DFT results

* Sr2Pb (space group P63/mmc, no. 194): hybrid DFT (HSE06) net moment 0.00 μB/formula unit
* ZnSiN2 (space group Pmc21, no. 26): hybrid DFT (HSE06) net moment 0.00 μB/formula unit
* TlOF (space group Fddd, no. 70): DFT (PBE) net moment 0.00 μB/formula unit
* SnGe7Si2 (space group P21): DFT (r2SCAN) net moment 0.00 μB/formula unit
* Ni3Ga3SnGe2 (space group P3m1): DFT (r2SCAN) net moment 0.00 μB/formula unit
* YMnSiN (space group P4/nmm): hybrid DFT (HSE06) (remark: other calculations of this phase find no net moment) net moment 2.25 μB/formula unit
* LiWRuRh (space group F-43m): hybrid DFT (HSE06) net moment 0.00 μB/formula unit
* ThPdSn (space group Pnma): DFT (LDA) net moment 0.00 μB/formula unit
* Ba3FeTiN4 (space group P2/c, no. 13): DFT (r2SCAN) net moment 0.00 μB/formula unit
* Fe2Zn2OSe3 (space group C222): hybrid DFT (HSE06) net moment 0.00 μB/formula unit
* Li2ZnSiTe4 (space group I-42m, no. 121): DFT (r2SCAN) net moment 0.00 μB/formula unit
* LaIrSi (space group P4/nmm, no. 129): DFT (PBE) net moment 0.00 μB/formula unit
* TiFeNi2 (space group P4/mmm, no. 123): DFT (r2SCAN) net moment 1.86 μB/formula unit
* Mn4Fe2GeSi (space group P-4m2, no. 115): TM (remark: doubtful) net moment 4.02 μB/formula unit
* AlRhZrO5 (space group P-1, no. 2): DFT (r2SCAN) net moment 0.00 μB/formula unit
* Fe2Te (space group Cmcm): r²SCAN+rVV10 (remark: the magnetic order is undecided) net moment 5.53 μB/formula unit
* BaSrCaFeO6 (space group F-43m, no. 216): DFT (r2SCAN) net moment 4.0 μB/formula unit
* NaYTe4 (space group P4/nbm): r²SCAN+rVV10 net moment 0.00 μB/formula unit
* Mg3Cd5Se16 (space group R-3, no. 148): r²SCAN+rVV10 net moment 0.00 μB/formula unit
* OsSbS (space group P21/c, no. 14): DFT (PBE) net moment 0.00 μB/formula unit
* TiMo2AlC2 (space group P63/mmc): DFT (r2SCAN) net moment 0.00 μB/formula unit
* PrPd6In6 (space group P6/mmm): r²SCAN+rVV10 (remark: 4f moments left out) net moment 0.00 μB/formula unit
* Sr2MnZnO2S2 (space group Cm, no. 8): HLE17 net moment 0.00 μB/formula unit
* ZrVF6 (space group I4/mmm): hybrid DFT (HSE06) net moment 0.00 μB/formula unit
* cryolite-type K3YF6 (space group P21/c, no. 14): DFT (r2SCAN) net moment 0.00 μB/formula unit
* NaMnTe2 (space group P-3m1, no. 164): DFT (r2SCAN) (remark: the magnetic order is undecided) net moment 4.0 μB/formula unit
* L10 CoPt (space group P4/mmm): RPBE net moment 2.31 μB/formula unit
* LiFeZrSnO6 (space group R3): mBJ (remark: not the ground state) net moment 5.0 μB/formula unit
* Er2Ru3Si5 (space group Ibam): DFT (r2SCAN) (remark: 4f moments left out) net moment 0.00 μB/formula unit
* L12 Ti3Al: DFT (r2SCAN) net moment 0.00 μB/formula unit
* WFeSi2 (space group P21, no. 4): DFT (r2SCAN) (remark: the magnetic order is undecided) net moment 0.9 μB/formula unit
* AgNaMnTe2 (space group F222): DFT (PBEsol) net moment 0.00 μB/formula unit